{"formula": "ε1-Cu3Ge", "sg": "Pmmn", "xc": "DFT (r2SCAN)", "density [g/cm³]": 8.84, "energy above competing phases [meV/atom]": 15, "cohesive energy [eV/atom]": 3.88, "states at Fermi level [per eV per atom]": 0.26}
{"formula": "La2ScAlO6", "sg": "P21/c", "case": "aluminum antisite on the scandium site", "xc": "r2SCAN with HSE06 band edges", "transition level below conduction band (+2/+1) [eV]": 5.54, "transition level above valence band (+1/0) [eV]": 0.50, "transition level below conduction band (+1/0) [eV]": 5.41}
{"formula": "PtIrSi", "sg": "P4/nmm", "case": "on the lattice of PtNiSi", "xc": "optB86b-vdW", "density of states within about 0.2 eV of the Fermi level [states/eV per atom]": 0.430}
{"formula": "Sr2GeO4", "sg": "Pna21", "case": "carbon dopant on an oxygen site, site 4a at 0.14 0.33 0.61", "xc": "r2SCAN with HSE06 band edges", "zero phonon line (electron capture at charge +4) [eV]": 3.17, "relaxation energy (electron capture at charge +4) [eV]": 1.51, "mean phonon energy (electron capture at charge +4) [meV]": 105, "classical barrier to nonradiative capture (electron capture at charge +4) [eV]": 0.46, "emission peak if radiative (electron capture at charge +4) [eV]": 1.67, "emission width at 300 K (electron capture at charge +4) [eV]": 0.95}
{"formula": "ordered Hf1.5Zr0.5Pd", "sg": "P4mm", "xc": "DFT-PBEsol", "resistivity times mean free path, ρλ (in the basal plane) [10⁻¹⁶ Ω m²]": 11.87, "resistivity times mean free path, ρλ (along c) [10⁻¹⁶ Ω m²]": 15.19, "Poisson's ratio (Hill average)": 0.317, "longitudinal speed of sound in a polycrystal [km/s]": 4.291, "transverse speed of sound in a polycrystal [km/s]": 2.221, "elastic Debye temperature [K]": 277.6}
{"formula": "Sc6IrIn5", "sg": "Immm", "xc": "DFT (r2SCAN)", "resistivity times mean free path along worst axis [×10⁻¹⁶ Ω m²]": 25.5}
{"formula": "Sr(H2PO2)2", "sg": "C2/c", "xc": "r2SCAN+rVV10", "highest phonon frequency [cm-1]": 2448, "mean phonon frequency [cm-1]": 782, "Debye temperature of the mean phonon frequency [K]": 1499, "widest phonon gap [cm-1]": 1210, "zero point energy [meV/atom]": 145.4, "isochoric specific heat at 298 K [J/(g K)]": 0.667}
{"formula": "BaGaAsO", "sg": "P63mc", "xc": "DFT (r2SCAN)", "bulk over shear modulus": 1.85, "longitudinal sound speed [km/s]": 4.33, "transverse sound speed [km/s]": 2.43, "mean sound speed [km/s]": 2.70, "Debye temperature [K]": 283, "minimum lattice thermal conductivity [W/(m K)]": 0.63}
{"formula": "ordered Hf0.5Ti0.5Au3", "sg": "C2/m", "xc": "DFT (r2SCAN)", "plasma frequency [eV]": 3.67, "rms Fermi velocity [×10⁵ m/s]": 4.73, "resistivity times mean free path [×10⁻¹⁶ Ω m²]": 18.2, "lowest plasma frequency [eV]": 2.90, "highest plasma frequency [eV]": 4.32, "resistivity times mean free path along best axis [×10⁻¹⁶ Ω m²]": 13.0}
{"formula": "PbSn5Se6", "sg": "C2/m", "xc": "DFT-PBEsol", "volume [Å³/atom]": 27}
{"formula": "Rb2Na3ReO6", "sg": "C2/m", "case": "sodium antisite on the rubidium site, in the growth that favours it most", "xc": "r2SCAN with HSE06 band edges", "formation energy with Fermi level in mid gap [eV]": -0.02}
{"formula": "rhombohedral YOF(0001)/cubic CoSi2(111) interface", "xc": "r2SCAN+rVV10", "remark": "this method missed its lab check", "static permittivity of the film along the normal": 11.3}
{"formula": "ThZnGe2", "sg": "I4/mmm", "xc": "DFT (r2SCAN)", "interband ε2 (3 eV)": 27, "interband ε2 (5 eV)": 10}
{"formula": "CuRh2O4", "sg": "Fd-3m", "case": "neutral Cu vacancy, 28-atom cell", "xc": "DFT (r2SCAN)", "density of states within about 0.4 eV of the Fermi level [states/eV per atom]": 0.669, "spin polarisation near the Fermi level [%]": -48.56, "net spin moment of the cell [μB]": 4.99, "largest spin moment on one atom [μB]": 0.420}
{"formula": "Nb2O5", "sg": "C2/m", "xc": "MACE-MPA-0 (machine-learned potential)", "remark": "doubtful: it relaxed to a cell whose proportions differ from the given one's by over 8%", "formation energy [eV/atom]": -2.6, "measured": "Nb2O5 (phase not stated): formation enthalpy -1940 kJ/mol, or -2.87 eV/atom (298 K)"}
{"formula": "Mg2ZrO4", "sg": "P4122", "xc": "r2SCANh, of the electrons alone, at long wavelengths", "birefringence": 0.003, "refractive index": 1.817}